{"formula": "MgAl₂S₄/ZrNCl van der Waals heterostructure", "xc": "r²SCAN+rVV10 with HSE06 band edges", "conduction-band edge of MgAl₂S₄ above that of ZrNCl [eV]": 1.624}
{"formula": "Co1 Ni2 Pt9", "sg": "#123", "xc": "r²SCAN + SOC", "magnetocrystalline anisotropy energy per unit volume [MJ/m³]": 1.37, "magnetocrystalline energy [meV per magnetic atom]": 0.49, "anisotropy field [T]": 7.7, "magnetic hardness parameter √(K/(μ₀M_s²))": 2.95, "BH_max limit [kJ/m³]": 39, "spin-only magnetisation [T]": 0.44}
{"formula": "BaB₂O₄(112̄0) on cubic GeTe(111)", "xc": "r²SCAN+rVV10", "work of interfacial separation [J/m^2]": 0.676, "smallest cross-interface atomic separation [angstrom]": 2.00, "interface dipole barrier [eV]": -1.96}
{"formula": "Co3 Cr1 La4 O12", "sg": "#2", "xc": "r²SCAN+U", "average QTAIM charge of La [e]": 2.15, "average QTAIM charge of Co [e]": 1.56, "average QTAIM charge of Cr [e]": 1.85, "average QTAIM charge of O [e]": -1.26}
{"formula": "δ-Al3Ni2", "sg": "P-3m1", "case": "Sb substituting for Al (6-fold site), 1 in 18", "xc": "HSE06", "remark": "doubtful: it includes the strain energy of another functional's geometry", "substitutional energy [eV]": 1.16}
{"formula": "pyrite-type SiN₂", "case": "-1% uniaxial strain along [111]", "xc": "SevenNet-l3i5 (machine-learned potential)", "E_strain [meV atom⁻¹]": 1.486, "tension-positive uniaxial stress [GPa]": -6.281}
{"formula": "BaMg2FeH8", "sg": "P-3m1", "case": "holes", "xc": "r²SCAN + SOC", "remark": "The holes are so heavy that they may hop rather than move in bands, which the calculation assumes", "Seebeck coefficient α for a doping density of 1e+18/cm³ at 900 K [uV/K]": 866, "Seebeck coefficient α for a doping density of 1e+19/cm³ at 900 K [uV/K]": 668, "Seebeck coefficient α for a doping density of 1e+20/cm³ at 900 K [uV/K]": 469, "Seebeck coefficient α for a doping density of 1e+21/cm³ at 900 K [uV/K]": 270}
{"formula": "Cu3 Si1", "sg": "#194", "case": "(0001) surface plane", "xc": "the study of adsorption in BEEF-vdW (on RPBE's structures)", "BEEF-vdW ensemble uncertainty in the S adsorption energy [eV]": 0.19}
{"formula": "GeSi3", "sg": "P2/m", "case": "-1% biaxial strain in the (010) plane", "xc": "PBEsol", "E_strain [meV atom⁻¹]": 2.528, "mean biaxial stress (tension positive) [GPa]": -1.963}
{"formula": "O4 Rb2 Ru1", "sg": "#62", "xc": "r²SCAN", "E_above_hull [meV atom⁻¹]": 0.0, "cohesion energy [eV per atom]": 4.21, "crystallographic density Dx [g cm⁻³]": 4.01}
{"formula": "Fe2 Ru1 V1", "sg": "#216", "xc": "r²SCAN", "compression modulus [GPa]": 197}
{"formula": "PrInO₃ perovskite", "case": "substitutional Mg impurity at the Pr site", "xc": "r²SCAN with HSE06 band edges", "ZPL energy for electron capture by the 0 charge state [eV]": 3.44, "relaxation energy E_rel (electron capture, initial charge 0) [eV]": 1.24, "average phonon energy for electron capture in charge state 0 [meV]": 47, "S (Huang–Rhys, lower bound) for e⁻ capture at q = 0": 26.6, "classical CC-diagram barrier to nonradiative electron trapping by a defect of charge 0 [eV]": 0.97, "luminescence peak if a centre of charge 0 captures an electron radiatively [eV]": 2.20}
{"formula": "B1 Ca1 Fr1 O3", "sg": "#198", "xc": "r²SCAN", "remark": "without LO-TO splitting", "top zone-centre optical mode [cm⁻¹]": 1245}
{"formula": "Ag1 F8 Ir1 Li2", "sg": "#65", "xc": "r²SCAN", "minimum iridium–fluorine bond distance d_min [angstrom]": 1.91, "minimum lithium–fluorine bond distance d_min [angstrom]": 1.96, "minimum silver–fluorine bond distance d_min [angstrom]": 2.04}
{"formula": "ordered ZrPtGa₀.₅Al₀.₅", "sg": "#187", "case": "substitutional Si impurity at the Ga site, 1 in 6", "xc": "r²SCAN", "average DOS within approximately ±0.4 eV of the Fermi level [states/eV per atom]": 0.610}
{"formula": "InAl3P2As2", "sg": "R3m", "xc": "r²SCAN", "lowest zone-centre optic mode frequency (negative when imaginary) [cm⁻¹]": 54.58, "ε∞ (isotropic average)": 8.296, "directionally averaged long-wavelength refractive index": 2.880, "linear birefringence (e-ray index minus o-ray index)": 0.025}
{"formula": "B1 Pd2 Y1", "sg": "#180", "case": "(112̄2) surface plane", "xc": "r²SCAN", "surface energy [J/m^2]": 1.73}
{"formula": "V", "sg": "#70", "xc": "r²SCAN", "λ_dip (reflectance) [nm]": 420, "reflectivity at the dip [%]": 57}
{"formula": "Ca1 Mo1 O4", "sg": "#12", "case": "mobile electrons", "xc": "HSE06 + SOC", "Seebeck coefficient α for a doping density of 1e+18/cm³ at 600 K [uV/K]": -684, "Seebeck coefficient α for a doping density of 1e+19/cm³ at 600 K [uV/K]": -486, "Seebeck coefficient α for a doping density of 1e+20/cm³ at 600 K [uV/K]": -290, "Seebeck coefficient α for a doping density of 1e+21/cm³ at 600 K [uV/K]": -111}
{"formula": "C1 O1 Se1", "sg": "#160", "xc": "HSE06+BSE", "lowest direct exciton binding energy [eV]": 3.553, "EX (lowest bright state) [eV]": 4.080}
{"formula": "C4 U3 Zr1", "sg": "#13", "xc": "r²SCAN", "mean atomic volume [Å³/atom]": 14.9}
{"formula": "Pd3Au", "sg": "I4/mmm", "case": "-2.25% biaxial strain in the (100) plane, other dimensions held", "xc": "SCAN+rVV10", "average DOS within approximately ±0.2 eV of the Fermi level [states/eV per atom]": 1.386, "Fermi-surface average of vF [10⁵ m/s]": 2.699, "E_strain [meV atom⁻¹]": 20.03, "mean biaxial stress (tension positive) [GPa]": -10.47}
{"formula": "Ba1 Mo1 O6 V1", "sg": "#5", "xc": "r²SCAN+U", "electron effective mass along a direction 5° from [100] [mₑ]": 3.7, "electron effective mass me* along the b direction [mₑ]": 5.3, "electron effective mass at 5° from c* [mₑ]": 23}
{"formula": "Cu1 K1 Se3 Zr1", "sg": "#63", "case": "(010) surface plane", "xc": "r²SCAN", "remark": "may be polar", "surface energy [J/m^2]": 0.67}
{"formula": "Ni1 Pd1 S4", "sg": "#15", "case": "at 300 K", "xc": "r²SCAN+rVV10", "lattice contribution to the thermal conductivity along a within one grain of size 100 nm [W/(m K)]": 5.4, "lattice contribution to the thermal conductivity along b within one grain of size 100 nm [W/(m K)]": 0.68, "grain-interior phonon thermal conductivity parallel to c at 100 nm grain size [W/(m K)]": 4.9}
{"formula": "Ca2 Hf7 O16", "sg": "#148", "xc": "Boltzmann equation in the hybrid HSE06", "HSE06 BTE fraction of phonon thermal conductivity arising from intermode tunneling at 300 K [%]": 14.39, "ratio of κL along the most conductive direction to that along the least conductive at 300 K (Boltzmann transport, HSE06)": 1.05, "LTC in the most thermally resistive direction at 300 K from the phonon Boltzmann equation at the HSE06 level [W/(m K)]": 4.27, "mean relative phonon linewidth at 300 K (HSE06) [%]": 2.8, "average lattice thermal conductivity at 300 K (HSE06) [W/(m K)]": 4.42}
{"formula": "Ga3 Ir2 Ni1 Ti3", "sg": "#189", "xc": "HSE06", "remark": "doubtful: it includes the strain energy of another functional's geometry", "E_f [eV per atom]": -0.88}
{"formula": "Ag2 B1 In1 S4", "sg": "#82", "case": "+3% biaxial strain in the (001) plane, other dimensions held", "xc": "r²SCAN", "computed lowest direct bandgap [eV]": 1.552}
{"formula": "ordered Mn₃Al₀.₅Ga₀.₅N", "sg": "#225", "xc": "PET-OMat-S (machine-learned potential)", "remark": "without LO-TO splitting", "top zone-centre optical mode [cm⁻¹]": 643}
{"formula": "PbCl2-type BaF₂", "case": "Li interstitial defect", "xc": "DD-RSH-CAM", "remark": "further charges may be stable", "(+/0) CTL above the VBM [eV]": 11.03, "donor ionization energy (+/0) [eV]": 1.51}
{"formula": "Cs2FeCl5", "sg": "P21/c", "xc": "r²SCAN+U+rVV10", "main component Vzz of the EFG tensor at Fe [×10²¹ V/m²]": -1.02, "asymmetry parameter η of the Fe EFG tensor": 0.51}
{"formula": "InSb(110) on GaP(110)", "xc": "r²SCAN+rVV10", "work of interfacial separation [J/m^2]": 0.868, "smallest cross-interface atomic separation [angstrom]": 2.51, "interface dipole barrier [eV]": -0.620}